{"compound": "K₂Co₂HCl₅", "space_group": "Pmm2, no. 25", "method": "r2SCAN+U+rVV10", "net magnetisation [μB per formula unit]": 0.00}
{"compound": "LaPoF", "space_group": "P63/mmc", "method": "DFT-r2SCAN", "net magnetisation [μB per formula unit]": 0.00}
{"compound": "silver gallium ditelluride", "space_group": "R3m, no. 160", "method": "HSE06+D3", "net magnetisation [μB per formula unit]": 0.00}
{"compound": "BeP2O6", "space_group": "P61", "method": "r2SCAN+rVV10", "net magnetisation [μB per formula unit]": 0.00}
{"compound": "Ta₂Te₃", "space_group": "C2/m, no. 12", "method": "DFT (LDA)", "net magnetisation [μB per formula unit]": 0.00}
{"compound": "Na₂Fe₃(PO₄)₃", "space_group": "C2/c, no. 15", "method": "r2SCAN+U", "net magnetisation [μB per formula unit]": 0.00}
{"compound": "iridium diarsenide", "space_group": "Fdd2, no. 43", "method": "DFT-r2SCAN", "net magnetisation [μB per formula unit]": 0.00}
{"compound": "SnReSe4", "space_group": "P2/m", "method": "rev-vdW-DF2", "remark": "another spin order may be lower", "net magnetisation [μB per formula unit]": 0.84}
{"compound": "Pb₂P₃O₁₀", "space_group": "Cm, no. 8", "method": "r2SCAN+rVV10", "net magnetisation [μB per formula unit]": 0.00}
{"compound": "ScW₂O₆", "space_group": "P4₂/mnm, no. 136", "method": "DFT-r2SCAN", "net magnetisation [μB per formula unit]": 0.00}
{"compound": "Hg₄PoTe₃", "space_group": "P3₁21, no. 152", "method": "r2SCAN+rVV10", "net magnetisation [μB per formula unit]": 0.00}
{"compound": "Mn₃CoB₄", "space_group": "Pm, no. 6", "method": "DFT-r2SCAN", "net magnetisation [μB per formula unit]": 6.71}
{"compound": "RbPbBi", "space_group": "C222₁, no. 20", "method": "DFT-r2SCAN", "net magnetisation [μB per formula unit]": 0.00}
{"compound": "Ba₃SnS", "space_group": "Cmcm, no. 63", "method": "r2SCAN+rVV10", "net magnetisation [μB per formula unit]": 0.00}
{"compound": "ThCo₂Ge₂", "space_group": "I4/mmm, no. 139", "method": "DFT-r2SCAN", "net magnetisation [μB per formula unit]": 1.77}
{"compound": "ZrCr2H2", "space_group": "I-4", "method": "DFT-PBE", "net magnetisation [μB per formula unit]": 0.00}